Computed values

r2SCAN gives Ni7Ag4 (C2/m) a unit cell volume of 286.1 Å³ and a number of atoms in the cell of 22.
PET-OMat-S (machine-learned potential) gives Ba4PI4Br (C2/m, monoclinic) a cell volume V of 960.9 Å³ and a number of formula units Z of 2.
PBEsol gives GaInAsSb (P2/m) a volume of the conventional unit cell of 230.4 Å³ and a number of atoms in the cell of 8.
r2SCAN gives Ca3TeO6 (R-3, rhombohedral) a unit cell volume (hexagonal axes) of 844.2 Å³ and a number of formula units Z of 6.